Ca2TiGeO6 (space group R-3) | PBEsol, harmonic | ratio of upper to lower edge frequency of the lowest phonon band gap (PBEsol, 1 if no gap): 1.17 | harmonic ZPVE at the GGA-PBEsol level: 64.3 meV atom⁻¹ | phonon entropy at 298 K calculated with the PBEsol functional: 196 J/(mol K)
hR3-CaSi2 | PBEsol | entropy S at T = 298.15 K: 74.67 J/(mol K)
B2Ir5SiZn2 (space group P4/mbm, no. 127) | a learned potential, quasi-harmonic to first order, at constant pressure, on a structure that the potential relaxed and DFT didn't | heat capacity at constant pressure at 300 K by a learned potential: 221 J/(mol K)
O4ThTi (space group I41/amd, no. 141) | PET-MAD, quasi-harmonic to first order, at constant pressure (on a structure that the potential relaxed and DFT didn't) | heat capacity at constant pressure at 300 K by a learned potential: 118.8 J/(mol K)